First-principles data

We ran hybrid DFT (HSE06) on SrSn2Bi (P4/mmm) and found that its unit cell volume is 119.1 Å³ and its number of formula units Z is 1.
When ScZrFeGe2 (C2/m) is calculated with MACE-MPA-0 (machine-learned potential), the unit cell volume (Z = 4) is 342.3 Å³ and the volume per atom is 17.11 Å³.
We ran MACE-MPA-0 (machine-learned potential) on CsNaTlBi (R3m) and found that its unit cell volume (hexagonal axes, Z = 3) is 515.9 Å³.
When CsCl-type caesium auride (Pm-3m) is calculated with SCAN, the unit cell volume (2 atoms) is 77.24 Å³.
We ran DFT (PBEsol) on PbGe (F-43m) and found that its unit cell volume (Z = 4) is 255.8 Å³ and its volume per atom is 31.97 Å³.
We ran r²SCAN+rVV10 on NaBCl4 (I-42m) and found that its unit cell volume is 267.6 Å³ and its number of formula units Z is 2.
We ran DFT (r2SCAN) on Cd2YPt (Cmcm) and found that its unit cell volume (16 atoms) is 347.6 Å³ and its volume per atom is 21.73 Å³.
When Pt5AgP (P4/mmm) is calculated with DFT (PBEsol), the unit cell volume (Z = 1) is 106.5 Å³ and the volume per atom is 15.22 Å³.
We ran DFT (r2SCAN) on Ti13O22 (Cmce) and found that its unit cell volume is 1616 Å³ and its number of formula units Z is 4.
When WOs (Cmcm) is calculated with DFT (PBE), the unit cell volume (Z = 4) is 123.7 Å³ and the volume per atom is 15.46 Å³.
When LaRh2As2 (P4/nmm) is calculated with vdW-DF, the unit cell volume (10 atoms) is 202.2 Å³ and the volume per atom is 20.22 Å³.
When Cu3Ag2Zn (Cmmm) is calculated with DFT (PBEsol), the unit cell volume (Z = 4) is 324.9 Å³.
We ran SevenNet-0 (machine-learned potential) on Ba6GeSnO2 (P4/mmm) and found that its unit cell volume is 331.9 Å³, its number of atoms in the cell is 10 and its volume per atom is 33.19 Å³.
We ran PET-OMAD-S (machine-learned potential) on rock-salt titanium(III) nitride (Fm-3m) and found that its unit cell volume is 74.24 Å³ and its number of atoms in the cell is 8.
When NaSbN2 (I-42d) is calculated with DFT (PBEsol), the unit cell volume is 247.8 Å³ and the number of atoms in the cell is 16.
When Rb2Sc2F4Br3Cl (I4mm) is calculated with DFT (r2SCAN), the unit cell volume is 594.7 Å³, the number of formula units Z is 2 and the volume per atom is 24.78 Å³.
We ran DFT (PBEsol) on Zn2GeAs3 (Cm) (remark: doubtful: it relaxed to a cell whose proportions differ from the given one's by over 8%) and found that its unit cell volume (Z = 2) is 265.3 Å³ and its volume per atom is 22.11 Å³.
When C24H30Cd2N2O10 (P-1) is calculated with r²SCAN+rVV10, the unit cell volume is 600.4 Å³ and the number of atoms in the cell is 68.
We ran DFT-LDA on zinc tin trioxide (C2/m) and found that its unit cell volume is 237.7 Å³, its number of atoms in the cell is 20 and its volume per atom is 11.89 Å³.
When Al4P2AsSb (Pm) is calculated with GFN1-xTB (tight binding), the unit cell volume is 177.6 Å³, the number of formula units Z is 1 and the volume per atom is 22.20 Å³.
When CuAlSnS4 (I-4) is calculated with r²SCAN+SOC, the unit cell volume (Z = 2) is 306.6 Å³.
We ran PET-OMAD-S (machine-learned potential) on ZnHgSn2P3Sb (P1) and found that its unit cell volume is 203.9 Å³ and its number of atoms in the cell is 8.
We ran DFT (r2SCAN) on Zr3MoN5 (C2/m) and found that its unit cell volume (72 atoms) is 844.6 Å³.
When Cu3Sn (P6_3/mmc) is calculated with DFT (r2SCAN), the unit cell volume (Z = 2) is 112.5 Å³.
When MgCuAgI4 (I-4) is calculated with DFT (PBEsol), the unit cell volume (Z = 2) is 466.6 Å³.
When Cu2VO5 (P2_1/c) is calculated with r²SCAN+U+rVV10, the unit cell volume (32 atoms) is 400.0 Å³.
When Zn5S4Te (R3m) is calculated with SCAN+rVV10, the unit cell volume (hexagonal axes) is 625.3 Å³ and the number of formula units Z is 3.
When CuAgGeS2Te (P1) is calculated with DFT-LDA, the unit cell volume is 130.2 Å³ and the number of formula units Z is 1.
We ran r²SCAN+U+rVV10 on BiMn2Cl8 (P-1) and found that its unit cell volume (11 atoms) is 296.8 Å³ and its volume per atom is 26.98 Å³.
When wurtzite GaAs (P63mc) is calculated with DFT (PBE), the unit cell volume (4 atoms) is 96.01 Å³.
We ran PET-OMat-S (machine-learned potential) on BN (F-43m) and found that its unit cell volume (8 atoms) is 47.55 Å³ and its volume per atom is 5.944 Å³.
We ran DFT (r2SCAN) on zinc monoxide (I4cm) and found that its unit cell volume is 211.8 Å³ and its number of formula units Z is 8.